First-principles data

When Hf3Co2Li3 (P-62m) is calculated with SevenNet-0 (machine-learned potential) (remark: doubtful: it relaxed to a cell whose proportions differ from the given one's by over 8%), the cell volume is 135.2 Å³ and the number of formula units Z is 1.
We ran SevenNet-l3i5 (machine-learned potential) on tetragonal Ta1 Ti1 (No. 129) and found that its unit cell volume (Z = 2) is 70.85 Å³.
When YRh2Ge2 (I4/mmm) is calculated with r2SCAN, the unit cell volume (Z = 2) is 174.2 Å³.
We ran MS0 on trigonal Rh2 Ru7 (No. 162) and found that its cell volume V (9 atoms) is 121.1 Å³ and its volume per atom is 13.45 Å³.
We ran PBEsol on orthorhombic Ni1 Pd4 Ru1 Si3 (No. 38) and found that its conventional cell volume (Z = 2) is 239.5 Å³ and its volume per atom is 13.30 Å³.
When triclinic Ag2 Al1 Ba1 F8 (No. 2) is calculated with r2SCAN, the unit cell volume (Z = 1) is 161.2 Å³ and the volume per atom is 13.43 Å³.
We ran r2SCAN on trigonal Ga1 N2 Sc1 (No. 156) and found that its volume of the unit cell is 51.87 Å³ and its number of formula units Z is 1.
When TiSiO4 (F-43m) is calculated with MACE-MPA-0+D3(BJ) (machine-learned potential), the cell volume V is 497.2 Å³, the number of atoms in the cell is 24 and the volume per atom is 20.72 Å³.
When InGa7N8 (Cm) is calculated with r2SCAN, the cell volume V is 379.5 Å³ and the number of formula units Z is 2.
We ran AM05 on cubic BAs (No. 216) and found that its conventional cell volume is 108.2 Å³ and its number of formula units Z is 4.
We ran MACE-MPA-0 (machine-learned potential) on LaY3Ag2 (P4/mmm) and found that its unit cell volume (Z = 1) is 167.0 Å³ and its volume per atom is 27.83 Å³.
When hexagonal Pb2 Pd6 Sc1 (No. 189) is calculated with SCAN+rVV10, the unit cell volume is 155.7 Å³ and the number of atoms in the cell is 9.
When tetragonal Re1 Si2 V5 (No. 115) is calculated with r2SCAN, the volume of the unit cell (8 atoms) is 102.9 Å³.
We ran PBE on monoclinic Ge2 S1 Sb2 Se2 Te2 (No. 8) and found that its unit cell volume (Z = 2) is 534.0 Å³.
When LiAlHO (P63/mmc) is calculated with r²SCAN+rVV10, the unit cell volume is 143.0 Å³ and the number of formula units Z is 4.
When tetragonal C1 Cr1 Ga1 Mn2 (No. 123) is calculated with r2SCAN, the unit cell volume (Z = 1) is 60.75 Å³.
When orthorhombic Bi1 S3 Sb1 (No. 62) is calculated with r²SCAN+rVV10, the cell volume V (Z = 4) is 496.2 Å³.
We ran PBEsol on theta-TaN (P-6m2) and found that its unit-cell volume (Z = 1) is 21.23 Å³.
We ran HSE06 on tetragonal Hg1 Mg1 Se4 Zn2 (No. 121) and found that its cell volume (16 atoms) is 405.9 Å³ and its volume per atom is 25.37 Å³.
We ran LDA on RuCoNiAl3 (P3m1) and found that its volume of the unit cell is 70.77 Å³ and its number of formula units Z is 1.
When monoclinic In1 Te1 (No. 12) is calculated with PBE+D3(BJ), the volume of the unit cell is 241.9 Å³ and the number of formula units Z is 4.
When orthorhombic Ca4 Se1 Te3 (No. 65) is calculated with PET-OMAD-S (machine-learned potential), the unit cell volume is 474.1 Å³ and the number of formula units Z is 2.
When monoclinic Cu2 O5 Ti2 (No. 12) is calculated with HSE06, the unit cell volume is 214.0 Å³, the number of formula units Z is 2 and the volume per atom is 11.89 Å³.
When triclinic CdC₂O₂N₂H₆I₂ (No. 2) is calculated with r²SCAN+rVV10, the unit-cell volume (Z = 1) is 225.2 Å³.